Calculated properties

| Crystal | Symmetry | System | Functional | Net spin moment (charge 0) [μB] | Net spin moment (charge -2) [μB] |
|---|---|---|---|---|---|
| hafnium zirconate (HfZrO4) | Pc | complex of a gallium dopant on a hafnium site and an yttrium dopant on a zirconium site, ordered alloy | HSE06 | 0 | 0 |